Simulation summary

[r2SCAN meta-GGA] Cs2H2P2O7 (C2/c): m*_h (∥ [10−1]) = 5.1 m_0, hole eff. mass (b direction) = 36 m_0